Simulation summary

Q: What does DFT (LDA) give for a (11-20) slab of ScCu4P2 (approximately 8 Å thick, indexed in the ordered unit cell, with Co on the outermost Cu sites)?
A: The work function Φ is 4.44 eV.

Q: What does r2SCAN+SOC give for the (010) surface of Y3Ir (Pnma) (13.8 Å thick film)?
A: The work function Φ is 2.85 eV.

Q: What does DFT (r2SCAN) give for the (011) surface of CaMg2Rh (Pnma) (CaMg termination above Rh)?
A: The work function Φ is 2.82 eV.

Task: estimate the DFT (r2SCAN) result for the (101) surface of CrB4 (Pnnm) (no spin).
Answer: work function Φ 5.27 eV

When W2C (phase not stated) is measured, the work function is 4.58 eV (Richardson value, A = 190 A/cm2K2, thermionic emission).
Task: estimate the DFT (r2SCAN) result for the (100) surface of W2C (Pnnm) (ending in half a plane of C over W).
Answer: work function Φ 5.15 eV

Task: estimate the DFT (r2SCAN) result for the (101) surface of Cu3Al (I4/mmm) (Cu termination above Al).
Answer: work function Φ 4.22 eV

Task: estimate the DFT (r2SCAN) result for the (0001) surface of Hf2Mn3Al (R-3m).
Answer: work function Φ 3.85 eV

Task: estimate the DFT (r2SCAN) result for the (111) surface of CuCr2S4 (Fd-3m) (half a plane of Cr termination above Cu).
Answer: work function Φ 4.85 eV

Q: What does DFT (r2SCAN) give for the (001) surface of Sc3ZrCu4 (P4/mmm) (Sc termination above Cu, Sc, Cu and Zr)?
A: The work function Φ is 3.43 eV.

Task: estimate the DFT (r2SCAN) result for the (11-20) surface of Ag6SbF12 (R-3) (AgF termination above AgF and 2 F).
Answer: work function Φ 6.37 eV

Q: What does DFT (r2SCAN) give for the (110) surface of In8IrO8 (Fm-3m) (2 In termination above 2 O)?
A: The work function Φ is 5.07 eV.

Q: What does DFT (r2SCAN) give for the (100) surface of La3Mg7Tl4 (C2/m)?
A: The work function Φ is 3.03 eV.

Q: What does DFT (r2SCAN) give for the (110) surface of Co3Al2B2 (Cmmm) (ending in half a plane of Co over Co and B)?
A: The work function Φ is 4.78 eV.

Task: estimate the DFT-PBEsol result for a (111) slab of Mg3Ga (about 12 Å thick, with indium in place of the outermost gallium).
Answer: work function Φ 3.79 eV

Task: estimate the DFT (r2SCAN) result for the (10-17) surface of Sr2Ir3Sb (R-3m).
Answer: work function Φ 2.95 eV

Task: estimate the DFT (r2SCAN) result for the (100) surface of Ni2ZnP (Pnma) (no spin).
Answer: work function Φ 4.44 eV